Calculated properties

* TiPd7 (I4/mmm), +2.4% biaxial strain in the (100) plane, other dimensions held: PET-OMAD-S (machine-learned potential) lowest zone-center optical phonon frequency (negative if imaginary) 89.75 1/cm
* MgSnTe2 (R-3m), at 2 GPa: PBEsol lowest zone-center optical phonon frequency (negative if imaginary) 54.17 1/cm